DFT results

tetragonal CeCoIn5 [P4/mmm, No. 123] by revTPSS => magnetic moment 0.79 μB per formula unit
rock-salt CrN [Fm-3m] by WC (remark: not the ground state) => total magnetic moment 2.31 μB/formula unit